Computed values

Crystal; Space group; Case; Functional; Remark; Result
Ti3NbIn2; Cmmm; -; r2SCAN meta-GGA; -; "elastic stiffness constant C11 205 GPa; elastic stiffness constant C12 49.0 GPa; elastic stiffness constant C13 92.0 GPa; elastic stiffness constant C22 214 GPa; elastic stiffness constant C23 93.9 GPa; elastic stiffness constant C33 164 GPa"
CuAlS2 (101) on top of AlInN2 (100) [wurtzite (11-20)]; -; -; r2SCAN+rVV10; -; "work of separation (WoS) 1.42 J/m²; shortest nearest-neighbor distance across the interface 1.83 Å; interface dipole barrier 0.756 eV"
CaAg2HgBr6; R3; -; r2SCAN + SOC; -; "spin splitting of the valence band 0.00 meV; valence-band spin-splitting constant 0.10 eV Å; spin-splitting energy ΔE (CB) 0.00 meV"
Sc5ZrSb6; C2/m; -; r2SCAN+rVV10; -; "occupation n_3d per Sc atom 1.8; E_F-referenced center of mass of the occupied Sc 3d partial DOS -2.47 eV; occupation n_4d per Zr atom 3.0; E_F-referenced center of mass of the occupied Zr 4d partial DOS -2.81 eV; occupation n_5s per Sb atom 1.6; E_F-referenced center of mass of the occupied Sb 5s partial DOS -9.72 eV"
HfZrO4; Pc; Mg on Hf's site next to Y on Hf's site, an ordered alloy; HSE06 hybrid DFT; "Mg_Hf–Y_Hf can rearrange into a lower defect; the host may rearrange around Mg_Hf(0)"; association energy (neutral pair from neutral constituents, positive means attraction) 1.21 eV
Zn3InAlO6; R3m; -; r2SCAN, harmonic; -; "maximum phonon frequency (r2SCAN) 743 cm⁻¹; minimum r2SCAN phonon frequency at cell-doubling zone-boundary points (negative if imaginary) 32 cm⁻¹; r2SCAN first phonon gap ω_top/ω_bottom (no gap = 1) 1; RMS displacement of In along one axis at 0 K (r2SCAN) 0.0328 Å; In phonon band center from r2SCAN 179 cm⁻¹; ⟨F⟩_In (r²SCAN) 284 N/m"
Sr2Ni3; P-3m1; (10-10) face, film thickness 3.5 Å; HSE06 hybrid DFT; -; magnetization M 0.55 Bohr magnetons per atom
K2Cu2VTe4; C222; -; r2SCAN+rVV10; -; "site-projected magnetic moment of V 1.43 μB; site-projected magnetic moment of Te -0.06 μB"